Calculated properties

- Ag3Au12In (P-6m2): r2SCAN states at the Fermi level per eV per atom of its element (Ag 4d) 0.046, states at the Fermi level per eV per atom of its element (Au 5d) 0.097, states at the Fermi level per eV per atom of its element (In 5s) 0.11, states at the Fermi level per eV per atom of its element (In 5p) 0.54
- MnFe7 (I4/mmm): r2SCAN states at the Fermi level per eV per atom of its element (Mn 3d) 0.53, states at the Fermi level per eV per atom of its element (Fe 3d) 0.59
- CoSc2Sn2 (I41/amd): r2SCAN states at the Fermi level per eV per atom of its element (Sc 3d) 0.48, states at the Fermi level per eV per atom of its element (Co 3d) 0.22, states at the Fermi level per eV per atom of its element (Sn 5s) 0.008, states at the Fermi level per eV per atom of its element (Sn 5p) 0.11
- Rh3ZnGa2 (P4/mmm): r2SCAN states at the Fermi level per eV per atom of its element (Rh 4d) 0.32, states at the Fermi level per eV per atom of its element (Zn 3d) 0.010, states at the Fermi level per eV per atom of its element (Ga 4s) 0.012, states at the Fermi level per eV per atom of its element (Ga 4p) 0.083
- AgLa2Pd2 (P4/mbm): r2SCAN states at the Fermi level per eV per atom of its element (La 5d) 1.18, states at the Fermi level per eV per atom of its element (La 4f) 0.099, states at the Fermi level per eV per atom of its element (Pd 4d) 0.11, states at the Fermi level per eV per atom of its element (Ag 4d) 0.039
- Pt7ScSi2 (I4/mmm): r2SCAN states at the Fermi level per eV per atom of its element (Sc 3d) 0.16, states at the Fermi level per eV per atom of its element (Pt 5d) 0.21, states at the Fermi level per eV per atom of its element (Si 3p) 0.19
- SbTeTh (P4/nmm): r2SCAN+rVV10 states at the Fermi level per eV per atom of its element (Th 6d) 0.45, states at the Fermi level per eV per atom of its element (Th 5f) 0.41, states at the Fermi level per eV per atom of its element (Sb 5s) 0.028, states at the Fermi level per eV per atom of its element (Sb 5p) 0.21, states at the Fermi level per eV per atom of its element (Te 5s) 0.007, states at the Fermi level per eV per atom of its element (Te 5p) 0.044
- GeMgRu2 (Cmcm): r2SCAN states at the Fermi level per eV per atom of its element (Ru 4d) 0.78, states at the Fermi level per eV per atom of its element (Ge 4s) 0.055, states at the Fermi level per eV per atom of its element (Ge 4p) 0.13
- LaMg6Y3 (P21/m): r2SCAN states at the Fermi level per eV per atom of its element (La 5d) 1.47, states at the Fermi level per eV per atom of its element (La 4f) 0.13, states at the Fermi level per eV per atom of its element (Y 4d) 1.31
- Ce2Ni12P7 (P-6): r2SCAN states at the Fermi level per eV per atom of its element (Ce 5d) 0.35, states at the Fermi level per eV per atom of its element (Ce 4f) 1.90, states at the Fermi level per eV per atom of its element (Ni 3d) 0.56, states at the Fermi level per eV per atom of its element (P 3p) 0.29
- Ni4Zn3 (R-3): r2SCAN states at the Fermi level per eV per atom of its element (Ni 3d) 0.77, states at the Fermi level per eV per atom of its element (Zn 3d) 0.010
- AlIr4MgSc2 (P4/mmm): r2SCAN states at the Fermi level per eV per atom of its element (Sc 3d) 0.35, states at the Fermi level per eV per atom of its element (Ir 5d) 0.20, states at the Fermi level per eV per atom of its element (Al 3p) 0.35
- Na2PuSnTe4 (P2/m): r2SCAN+rVV10 states at the Fermi level per eV per atom of its element (Pu 6d) 0.26, states at the Fermi level per eV per atom of its element (Pu 5f) 0.39, states at the Fermi level per eV per atom of its element (Sn 5s) 0.58, states at the Fermi level per eV per atom of its element (Sn 5p) 0.042, states at the Fermi level per eV per atom of its element (Te 5s) 0.004, states at the Fermi level per eV per atom of its element (Te 5p) 0.41
- Ba6Ga5 (Immm): r2SCAN states at the Fermi level per eV per atom of its element (Ba 5d) 0.32, states at the Fermi level per eV per atom of its element (Ga 4s) 0.016, states at the Fermi level per eV per atom of its element (Ga 4p) 0.39
- CsCl-type MgPd: r2SCAN states at the Fermi level per eV per atom of its element (Pd 4d) 0.22
- V6Ru5Rh (C2/m): r2SCAN states at the Fermi level per eV per atom of its element (V 3d) 0.74, states at the Fermi level per eV per atom of its element (Ru 4d) 0.22, states at the Fermi level per eV per atom of its element (Rh 4d) 0.53
- Zr2MoIr (P4/mmm): r2SCAN states at the Fermi level per eV per atom of its element (Zr 4d) 0.32, states at the Fermi level per eV per atom of its element (Mo 4d) 1.21, states at the Fermi level per eV per atom of its element (Ir 5d) 0.46
- Ti3NiPd3 (C2/m): r2SCAN states at the Fermi level per eV per atom of its element (Ti 3d) 1.13, states at the Fermi level per eV per atom of its element (Ni 3d) 0.44, states at the Fermi level per eV per atom of its element (Pd 4d) 0.20
- Ca14LaSr (P4/mmm): r2SCAN states at the Fermi level per eV per atom of its element (Sr 4d) 1.09, states at the Fermi level per eV per atom of its element (Ca 3d) 0.64, states at the Fermi level per eV per atom of its element (La 5d) 1.17, states at the Fermi level per eV per atom of its element (La 4f) 0.075
- S5ScY4 (I4/mmm): r2SCAN states at the Fermi level per eV per atom of its element (Y 4d) 0.71, states at the Fermi level per eV per atom of its element (Sc 3d) 1.19, states at the Fermi level per eV per atom of its element (S 3p) 0.076
- Cr2Mn5N2 (C2/m): r2SCAN states at the Fermi level per eV per atom of its element (Cr 3d) 0.53, states at the Fermi level per eV per atom of its element (Mn 3d) 0.51, states at the Fermi level per eV per atom of its element (N 2p) 0.13
- Ti3PtO (Cmcm): r2SCAN states at the Fermi level per eV per atom of its element (Ti 3d) 0.94, states at the Fermi level per eV per atom of its element (Pt 5d) 0.29, states at the Fermi level per eV per atom of its element (O 2p) 0.044
- Pd2RhSc4 (Cmmm): r2SCAN states at the Fermi level per eV per atom of its element (Sc 3d) 0.66, states at the Fermi level per eV per atom of its element (Rh 4d) 0.12, states at the Fermi level per eV per atom of its element (Pd 4d) 0.11
- PdZn5 (Pmmn): r2SCAN states at the Fermi level per eV per atom of its element (Pd 4d) 0.11, states at the Fermi level per eV per atom of its element (Zn 3d) 0.005